BeI2 (space group I41/acd), at 300 K by r2SCAN+rVV10 → phonon frequency below which 50% of the heat is carried 20 cm^-1, phonon frequency below which 90% of the heat is carried 80 cm^-1
TiCaTeO6 (space group P-31c, trigonal), temp. 600 K by DFT-r2SCAN → phonon frequency below which 50% of the heat is carried 71 cm^-1, phonon frequency below which 90% of the heat is carried 195 cm^-1
Ge3O4 (space group P42/mbc), at 600 K by DFT-r2SCAN → phonon frequency below which 50% of the heat is carried 52 cm^-1, phonon frequency below which 90% of the heat is carried 212 cm^-1
AgP2 (space group P21/c), at 300 K by DFT-r2SCAN → phonon frequency below which 50% of the heat is carried 36 cm^-1, phonon frequency below which 90% of the heat is carried 200 cm^-1
CdAg2O4 (space group I4_1/a, tetragonal), temp. 300 K by DFT-r2SCAN → phonon frequency below which 50% of the heat is carried 57 cm^-1, phonon frequency below which 90% of the heat is carried 164 cm^-1
NiSbAsO6 (space group P-31c, trigonal), temp. 300 K by r2SCAN+U → phonon frequency below which 50% of the heat is carried 79 cm^-1, phonon frequency below which 90% of the heat is carried 219 cm^-1
monoclinic ferric arsenate (space group P2_1/c, monoclinic), temp. 300 K by r2SCAN+U → phonon frequency below which 50% of the heat is carried 58 cm^-1, phonon frequency below which 90% of the heat is carried 176 cm^-1
MnEuSbF (space group P4/nmm, tetragonal), temp. 300 K by DFT-r2SCAN → phonon frequency below which 50% of the heat is carried 50 cm^-1, phonon frequency below which 90% of the heat is carried 113 cm^-1
CoMgCuO4 (space group Imma, orthorhombic), temp. 300 K by r2SCAN+U → phonon frequency below which 50% of the heat is carried 87 cm^-1, phonon frequency below which 90% of the heat is carried 209 cm^-1
SnFe2MgO6 (space group R3, rhombohedral), temp. 600 K by r2SCAN+U → phonon frequency below which 50% of the heat is carried 75 cm^-1, phonon frequency below which 90% of the heat is carried 196 cm^-1
ErAsSe (space group Pnma, orthorhombic), temp. 600 K by DFT-r2SCAN → phonon frequency below which 50% of the heat is carried 76 cm^-1, phonon frequency below which 90% of the heat is carried 142 cm^-1
ZnCaO2 (space group Pna2_1, orthorhombic), temp. 300 K by DFT-r2SCAN → phonon frequency below which 50% of the heat is carried 77 cm^-1, phonon frequency below which 90% of the heat is carried 187 cm^-1